DFT results

* CdZn$_{7}$S$_{7}$Se [#156], Sb-for-Se substitution, sublattice concentration 1/4: r2SCAN meta-GGA energy of substitution 2.4 eV